Computed values

DFT (r2SCAN) gives YPdGe2 in R-3m a DOS within ~0.2 eV of E_F of 0.326 states/eV per atom, an average band velocity magnitude at E_F of 6.241 10⁵ m/s, a free-carrier plasma energy averaged over all directions of 4.351 eV, an unscreened plasma energy in the basal plane of 4.256 eV, a ħω_p,c of 4.534 eV and a ⟨ρλ⟩ (orientational average) of 19.81 10⁻¹⁶ Ω m². DFT-LDA gives BaMgO2 in P3_121 a calculated bandgap energy of 3.21 eV. r²SCAN+rVV10 predicts that the Ga2Te5 (100) surface in I4/m has a surface energy γ of 0.33 J/m². r²SCAN+rVV10 gives Y6SbSe5 in C2/m a second-order elastic constant C46 of 32.6 GPa.